Simulation summary

| Compound | Symmetry | System | Theory | Surface ionization potential [eV] | observed |
|---|---|---|---|---|---|
| cubic BaSnO3 | Pm-3m | (210) surface, ending in half a plane of BaO over SnO2, from the bulk band edges | HSE | 5.9 | BaSnO3 (Pm-3m): surface ionisation energy 7.01 eV |